Within PBEsol+DMFT, Ta2Cr3C2N3 in P3m1, no. 156 is found to have a Sommerfeld coefficient γ of 8.08 mJ/(mol K²). Within r2SCAN, V3MnRu4 in R-3m, no. 166 is found to have an energy above hull (E_hull) of 0.0 meV per atom, a cohesive energy of 5.64 eV per atom, an electronic density of states at the Fermi level N(E_F) of 0.56 per eV per atom, a bare Sommerfeld coefficient of 10.64 mJ/(mol K²) and a D_calc of 9.47 g/cm3. TiVIr2 in Amm2 was studied in r2SCAN, where its energy above hull (E_hull) equals 10 meV per atom, its cohesive energy equals 6.68 eV per atom, its electronic density of states at the Fermi level N(E_F) equals 0.47 per eV per atom, its bare Sommerfeld coefficient equals 4.40 mJ/(mol K²), its D_calc equals 14.06 g/cm3 and its spin-orbit-corrected formation energy per atom equals -0.778 eV per atom. Mg4MnNb3N8 in R-3m, no. 166 was studied in r2SCAN, where its energy above hull (E_hull) equals 77 meV per atom, its cohesive energy equals 5.35 eV per atom, its electronic density of states at the Fermi level N(E_F) equals 0.35 per eV per atom, its bare Sommerfeld coefficient equals 13.1 mJ/(mol K²) and its D_calc equals 5.44 g/cm3. Within r2SCAN, PrPt in Cmcm (remark: 4f levels left out) is found to have an energy above hull (E_hull) of 5 meV per atom, an electronic density of states at the Fermi level N(E_F) of 0.64 per eV per atom, a bare Sommerfeld coefficient of 3.04 mJ/(mol K²), a D_calc of 11.31 g/cm3 and a spin-orbit-corrected formation energy per atom of -1.188 eV per atom. As measured, it has a formation enthalpy of -206.9 kJ/mol (298 K, high temperature calorimetry). Within r2SCAN, Mg5Pt4Sn in P4/mmm, no. 123 is found to have an energy above hull (E_hull) of 58 meV per atom, a cohesive energy of 4.21 eV per atom, an electronic density of states at the Fermi level N(E_F) of 0.22 per eV per atom, a bare Sommerfeld coefficient of 5.1 mJ/(mol K²), a D_calc of 9.99 g/cm3 and a spin-orbit-corrected formation energy per atom of -0.721 eV per atom. SrCu4Ge2 in Cmmm, no. 65 was studied in r2SCAN, where its energy above hull (E_hull) equals 64 meV per atom, its cohesive energy equals 3.81 eV per atom, its electronic density of states at the Fermi level N(E_F) equals 0.32 per eV per atom, its bare Sommerfeld coefficient equals 5.32 mJ/(mol K²) and its D_calc equals 6.95 g/cm3. LaScZn2Ga2 in P-3m1, no. 164 was studied in r2SCAN, where its energy above hull (E_hull) equals 0.0 meV per atom, its cohesive energy equals 3.39 eV per atom, its electronic density of states at the Fermi level N(E_F) equals 0.54 per eV per atom, its bare Sommerfeld coefficient equals 7.62 mJ/(mol K²) and its D_calc equals 6.23 g/cm3. In5As3Se3 in P31m was studied in r2SCAN, harmonic, where its ratio of the frequencies just above and just below the lowest phonon gap in r2SCAN (1 for a gapless spectrum) equals 1.09, its vibrational zero-point energy at the r²SCAN level equals 25.4 meV per atom and its S_vib(298 K, r2SCAN) equals 442 J/(mol K). CeTiGe in I4/mmm, no. 139 was studied in PET-OMat, by thermodynamic integration, where its melting temperature from a universal interatomic potential equals 1301 K, its heat of fusion by a universal potential equals 48.3 kJ/mol and its solid-to-liquid volume change predicted by a foundation-model potential equals -1.2 %. 2H-WSe2 in P6_3/mmc, no. 194 was studied in r2SCAN+rVV10, where its vibrational contribution to the entropy at 50 K equals 7.8 J/(mol K), its vibrational contribution to the entropy at 100 K equals 27.6 J/(mol K), its vibrational contribution to the entropy at 200 K equals 64.8 J/(mol K), its vibrational contribution to the entropy at 298 K equals 91.5 J/(mol K), its vibrational contribution to the entropy at 600 K equals 141.6 J/(mol K) and its vibrational contribution to the entropy at 1000 K equals 179.4 J/(mol K). When it is measured, the standard entropy is 89.9 J/(mol K) (powder, 298.15 K, heat capacity extrapolated from 60 K to 0 K, uncertain, heat capacity integration). Y7CdIn8Te16 in R-3m, no. 166 (element: Cd) was studied in a learned potential, harmonic, on a structure that the potential relaxed and DFT didn't, where its upper edge divided by lower edge of the lowest-frequency gap in the phonon spectrum computed with a machine-learning force field (1 without a gap) equals 1, its ZPE (MLIP) equals 17.0 meV per atom, its MLIP vibrational entropy S_vib at 298 K equals 1546 J/(mol K), its MLIP-predicted mean cadmium phonon frequency equals 62 cm⁻¹ and its 1D u_rms (Cd, 298 K, ML potential) equals 0.176 Å. Within r2SCAN, rutile RhO2 is found to have an energy above hull (E_hull) of 0.0 meV per atom, a cohesive energy of 4.66 eV per atom, an electronic density of states at the Fermi level N(E_F) of 0.44 per eV per atom, a bare Sommerfeld coefficient of 3.09 mJ/(mol K²) and a D_calc of 7.18 g/cm3. Experiment gives RhO2 (P42/mnm) a density of 7.2 g/cm³ (tetragonal, 298 K). Within PET-OMAD-S (machine-learned potential), A15 Mo3Ge is found to have a mean linear thermal expansivity at 300 K of 6.370 10⁻⁶/K, a Grüneisen parameter at 300 K of 1.719, a constant-pressure heat capacity at 300 K of 93.20 J/(mol K) and an entropy at 298.15 K of 112.84 J/(mol K). Within r2SCAN, SrAu2GaAl in P4/nmm is found to have an energy above hull (E_hull) of 2 meV per atom, a cohesive energy of 3.69 eV per atom, an electronic density of states at the Fermi level N(E_F) of 0.42 per eV per atom, a bare Sommerfeld coefficient of 4.90 mJ/(mol K²), a D_calc of 9.01 g/cm3 and a spin-orbit-corrected formation energy per atom of -0.698 eV per atom. Within r2SCAN, Co2MnSn in Fm-3m, no. 225 is found to have an isochoric molar heat capacity at 50 K of 16.8 J/(mol K), an isochoric molar heat capacity at 100 K of 54.0 J/(mol K), an isochoric molar heat capacity at 200 K of 84.0 J/(mol K), an isochoric molar heat capacity at 298 K of 92.4 J/(mol K), an isochoric molar heat capacity at 600 K of 98.0 J/(mol K) and an isochoric molar heat capacity at 1000 K of 99.2 J/(mol K). Within r2SCAN, FeSi2 in Cmce is found to have an isochoric molar heat capacity at 50 K of 2.4 J/(mol K), an isochoric molar heat capacity at 100 K of 17.7 J/(mol K), an isochoric molar heat capacity at 200 K of 46.8 J/(mol K), an isochoric molar heat capacity at 298 K of 59.7 J/(mol K), an isochoric molar heat capacity at 600 K of 70.5 J/(mol K) and an isochoric molar heat capacity at 1000 K of 73.2 J/(mol K). In experiments on FeSi2 (Cmce), the heat capacity is 66.15 J/(mol K) (293 K). WRh3 in P63/mmc was studied in PBEsol+DMFT, where its Sommerfeld coefficient γ equals 7.944 mJ/(mol K²). Nb2Ru5Si in Pbam, no. 55 was studied in r2SCAN, where its energy above hull (E_hull) equals 0.0 meV per atom, its cohesive energy equals 6.57 eV per atom, its electronic density of states at the Fermi level N(E_F) equals 0.54 per eV per atom, its bare Sommerfeld coefficient equals 10.08 mJ/(mol K²) and its D_calc equals 10.47 g/cm3. Within PBEsol+DMFT, TiZn2Al5 in C2/m, no. 12 (-1% biaxial strain in the (010) plane) is found to have a Sommerfeld coefficient γ of 6.320 mJ/(mol K²). Ni4AgAl5 in P4/mmm, no. 123 was studied in r2SCAN, where its energy above hull (E_hull) equals 46 meV per atom, its cohesive energy equals 4.49 eV per atom, its electronic density of states at the Fermi level N(E_F) equals 0.34 per eV per atom, its bare Sommerfeld coefficient equals 8.0 mJ/(mol K²) and its D_calc equals 6.29 g/cm3. Within PBEsol+DMFT, Ta2NiAl3 in P63/mmc is found to have a Sommerfeld coefficient γ of 4.374 mJ/(mol K²). SrCu5Au7 in Imm2 was studied in r2SCAN, where its energy above hull (E_hull) equals 26 meV per atom, its cohesive energy equals 3.70 eV per atom, its electronic density of states at the Fermi level N(E_F) equals 0.26 per eV per atom, its bare Sommerfeld coefficient equals 7.8 mJ/(mol K²), its D_calc equals 13.79 g/cm3 and its spin-orbit-corrected formation energy per atom equals -0.222 eV per atom. Within r2SCAN, SrLaGaO4 in I4mm, no. 107 is found to have an isochoric molar heat capacity at 50 K of 27.3 J/(mol K), an isochoric molar heat capacity at 100 K of 71.4 J/(mol K), an isochoric molar heat capacity at 200 K of 122.5 J/(mol K), an isochoric molar heat capacity at 298 K of 144.9 J/(mol K), an isochoric molar heat capacity at 600 K of 165.9 J/(mol K) and an isochoric molar heat capacity at 1000 K of 171.5 J/(mol K). Sr2NiAl2Ga in P-6m2, no. 187 (on the lattice of Sr2PdAl2Ga) was studied in PBEsol+DMFT, where its Sommerfeld coefficient γ equals 11.124 mJ/(mol K²). Hf3Si2 in P4/mbm, no. 127 was studied in r2SCAN, where its V(300 K) equals 18.07 Å3/atom, its density ρ at T = 300 K equals 10.87 g/cm3, its static-lattice bulk modulus equals 149 GPa, its bulk modulus B at 0 K equals 147 GPa, its bulk modulus B at 300 K equals 145 GPa and its heat capacity C_p at 300 K equals 116.5 J/(mol K). In the lab, it shows a density of 10.92 g/cm³ (U3Si2 type). Within r2SCAN+rVV10, YbCd2Sb2 in P-3m1, no. 164 is found to have an energy above hull (E_hull) of 0.0 meV per atom, a cohesive energy of 2.65 eV per atom, an electronic density of states at the Fermi level N(E_F) of 0.17 per eV per atom, a bare Sommerfeld coefficient of 2.00 mJ/(mol K²), a D_calc of 7.65 g/cm3 and a spin-orbit-corrected formation energy per atom of -0.536 eV per atom. Pd5Bi4 in I4/m, no. 87 was studied in r2SCAN, where its energy above hull (E_hull) equals 71 meV per atom, its cohesive energy equals 3.51 eV per atom, its electronic density of states at the Fermi level N(E_F) equals 0.51 per eV per atom, its bare Sommerfeld coefficient equals 10.80 mJ/(mol K²), its D_calc equals 10.97 g/cm3 and its spin-orbit-corrected formation energy per atom equals -0.164 eV per atom. La3AcRu in C2/m was studied in r2SCAN, where its energy above hull (E_hull) equals 0.0 meV per atom, its cohesive energy equals 4.56 eV per atom, its electronic density of states at the Fermi level N(E_F) equals 1.08 per eV per atom, its bare Sommerfeld coefficient equals 12.70 mJ/(mol K²), its D_calc equals 6.88 g/cm3 and its spin-orbit-corrected formation energy per atom equals -0.234 eV per atom. IrB in P4/nmm, no. 129 was studied in r2SCAN, where its energy above hull (E_hull) equals 44 meV per atom, its cohesive energy equals 6.87 eV per atom, its electronic density of states at the Fermi level N(E_F) equals 0.29 per eV per atom, its bare Sommerfeld coefficient equals 1.36 mJ/(mol K²), its D_calc equals 15.78 g/cm3 and its spin-orbit-corrected formation energy per atom equals -0.212 eV per atom. InSe in Pnnm, no. 58 was studied in self-consistent phonons (a learned potential corrected by r2SCAN+rVV10, on DFT's structure as the potential relaxed it when warm), where its lowest temperature of dynamical stability from SCPH with an r2SCAN-corrected MLIP equals 0.0 K, its anharmonicity score at 600 K for classical nuclei from SCPH with an r²SCAN-corrected ML potential equals 0.36, its static frequency of the softest cell-doubling mode at 600 K (SCPH, r2SCAN-corrected potential) equals 24 cm⁻¹, its lowest static optical phonon frequency at Γ (SCPH, r²SCAN-corrected potential, 600 K) equals 35 cm⁻¹, its lowest static mode wavenumber in the superlattice at 600 K from SCPH using an r2SCAN-corrected machine-learned force field equals 24 cm⁻¹ and its lattice vibrational entropy at T = 600 K (SCPH, ML force field corrected to r2SCAN) equals 118.4 J/(mol K). Within PET-OMAD-S (machine-learned potential), Zr2InN in R-3m, no. 166 is found to have a lowest optical phonon frequency at Γ (imaginary shown as negative) of 85.22 cm⁻¹, a mean linear thermal expansivity at 300 K of 7.864 10⁻⁶/K, a Grüneisen parameter at 300 K of 1.412, a constant-pressure heat capacity at 300 K of 87.84 J/(mol K) and an entropy at 298.15 K of 111.24 J/(mol K).